Calculated properties

| Compound | Space group | Functional | Volume of the conventional unit cell (hexagonal axes) [Å³] | Number of atoms in the cell |
|---|---|---|---|---|
| Pt₁₅Sc₁₆RhO₅₆ (platinum scandium rhodium oxide) | R3̄m | r²SCAN | 2872 | 264 |